Computed values

Bi2GaAsTe6 (P3m1) by hybrid DFT (HSE06) (remark: without spin-orbit coupling) → calculated band gap 0.6 eV
Zn3P2 (Ia-3) by DFT (r2SCAN) → conduction-band effective mass 0.29 m₀
pyrochlore Dy2V2O7 by r2SCAN+U → elastic constant C11 374 GPa, elastic constant C12 137 GPa, elastic constant C44 88.8 GPa
α-Zn3(PO4)2 by DFT (r2SCAN) → Zn root mean square displacement (1D RMSD) at 298 K 0.106 Å, P root mean square displacement (1D RMSD) at 298 K 0.090 Å, O root mean square displacement (1D RMSD) at 298 K 0.115 Å
TlPF6 (R-3) by DFT (r2SCAN) → electron DOS effective mass 1.6 m₀, effective density of states for electrons at room temperature 5.1e+19 cm^-3, CB1–CB2 separation 1.62 eV, hole effective mass 3.4 m₀, DOS effective mass m*_DOS (holes) 12 m₀, effective valence band density of states (300 K) 1.1e+21 cm^-3
MgZnTe2 (P-4m2), interstitial H (H(i)) by hybrid DFT (HSE06) → ε(-/+) − E_v 1.23 eV, E_c − ε(-/+) 1.31 eV
Ca2WMoO8 (I-4) by DFT (r2SCAN) → formation energy -2.8 eV atom⁻¹
Ba3Ru2Sn7 (Cmmm) by DFT (r2SCAN) → volume 29 Å³/atom
GdIr2B2 (Fddd) by DFT (r2SCAN) → absorption cross section per unit volume of a small sphere in water from 400 to 700 nm 12 μm²/μm³, absorption cross section per unit volume of a small sphere in water from 700 to 1350 nm 9.4 μm²/μm³
BaMg2PtGe (I4mm) by DFT (r2SCAN) → imaginary dielectric function ε_2 (interband only) at 3 eV 12, imaginary dielectric function ε_2 (interband only) at 5 eV 4.6
(120) Cu2SeS surface (Pna21) by DFT (r2SCAN) → γ_surf 0.5 J m-2
Hf2SnS5Se (P3m1) by r2SCAN+D3(BJ) → hole effective mass m_h* harmonically averaged over directions 0.334 m₀
Ta4C2SbAs (P-6m2) by DFT (r2SCAN) → calculated band gap 0.0 eV
film of PbTiO3(210) [P4mm] on LaP(100) [Fm-3m] by r2SCAN+rVV10 → work of separation 1.42 J m-2, shortest nearest-neighbor distance across the interface 2.47 Å, interfacial dipole -0.18 eV
NbPd7 (Fm-3m), at 3 GPa by hybrid DFT (HSE06) → N(E) within ~0.2 eV of E_F 0.367 states/eV per atom
KSe3 (C2) by r2SCAN + SOC (remark: The undoped crystal's own electrons and holes change the coefficient by 10 μV/K or more up to 10¹⁸ per cm³ at 600 K and up to 10¹⁹ at 900 K, and the second set's often at heavier doping and lower temperature too. Those values, of which some even have their sign reversed, hang on the gap, and on giving electrons and holes the same relaxation time. r2SCAN usually makes a gap too narrow. HSE06 gives these bands a gap of 1.12 eV) → intrinsic thermopower at room temperature -179 uV/K, intrinsic thermopower at 600 K -118 uV/K, intrinsic thermopower at 900 K -85 uV/K
NiGaAm3S7 (P63) by DFT (r2SCAN) → Am local moment 5.90 μB
Cr2GeC MAX phase by r2SCAN0 → local spin moment on Cr 2.50 μB
ilmenite NaBiO3 (R-3), at 300 K by DFT (r2SCAN) → median group speed of heat-carrying modes in the direction of poorest heat conduction 1.5 km s⁻¹, median relaxation time τ of the heat carriers in the most thermally resistive direction 19 ps
Na4Sc3VSe8 (R-3m) by DFT (r2SCAN) → electron DOS effective mass 3.5 m₀, effective density of states for electrons at room temperature 1.7e+20 cm^-3, energy separation to the next conduction band of the same spin 0.93 eV, hole effective mass 1.1 m₀, DOS effective mass m*_DOS (holes) 2.9 m₀, effective valence band density of states (300 K) 1.2e+20 cm^-3
film of CdZnTe2(100) [P-4m2] [zincblende (110)] on Sr3BiN(110) [Pm-3m] by r2SCAN+rVV10 → work of separation 0.741 J m-2, shortest nearest-neighbor distance across the interface 2.15 Å, interfacial dipole 2.01 eV
1L-InSe supported on ZrSiS by r2SCAN+rVV10 with HSE06 band edges (remark: this method failed a lab check: a barrier's change between two contacts, against spectra) → φ_Bn 0.702 eV, φ_Bp 1.71 eV
SrCeCuSeS2 (Cmcm) by DFT (r2SCAN) → magnetic moment 0.0 μB per atom
Mn2TiO4 (P4322), u: 6.6, double counting: following, bands: pbesol, kelvin: 600 by PBEsol+DMFT at 600 K with U = 6.6 eV → magnetic-ion share of the DMFT DOS at the gap edge where that share is smaller (0 if gapless or if a wide band sets the gap) 2 %
LaRh2ZnSi (P4/nmm) by DFT (r2SCAN) → density of electronic states at ε_F 0.34 per eV per atom
Ba3As14 (P21/c), missing As atom (v(As)), site 4e at 0.34 0.72 0.72 by r2SCAN+rVV10 with HSE06 band edges (remark: further charges may be stable) → unpaired-spin count for q = +1 0.00, unpaired-spin count for q = 0 1, unpaired-spin count for q = -1 0.00, unpaired-spin count for q = -3 0.00
Er on top of Ga2AsSb(110) by r2SCAN with HSE06 band edges (remark: this method failed a lab check: a barrier's change between two contacts on one III–V crystal; this method failed a lab check: a barrier's change between two nitrides or other such compounds on Si or Ge; 4f levels left out) → φ_Bn 0.0453 eV, φ_Bp 0.366 eV
KCaCuCl4 (P21/m) by r2SCAN+rVV10 → conduction-band effective mass 0.47 m₀
Ti2TaAg (P4/mmm) by DFT (r2SCAN) → imaginary dielectric function ε_2 (interband only) at 0.5 eV 81, imaginary dielectric function ε_2 (interband only) at 0.75 eV 54, imaginary dielectric function ε_2 (interband only) at 1 eV 42, imaginary dielectric function ε_2 (interband only) at 1.25 eV 47, imaginary dielectric function ε_2 (interband only) at 1.5 eV 35, imaginary dielectric function ε_2 (interband only) at 2 eV 21
NaZn2GaSe4 (I-42m) by r2SCAN+rVV10 → bulk modulus 53 GPa
CoNiZrSi2 (F222), on the lattice of CoPdZrSi2 by DFT (r2SCAN) → mean nearest-neighbor separation 2.416 Å, average of the 8 shortest interatomic distances from the Ni site 2.496 Å
TaNb6Mo2 (C2/m) by DFT (r2SCAN) → electric field gradient V_zz at Ta -5.07 ×10²¹ V/m², EFG asymmetry parameter η at the Ta site 0.39, Ta NQCC (absolute value) 389 MHz, highest zero-field quadrupole resonance frequency of the Ta nuclei 82.0 MHz, electric field gradient V_zz at Mo -1.19 ×10²¹ V/m², EFG asymmetry parameter η at the Mo site 0.61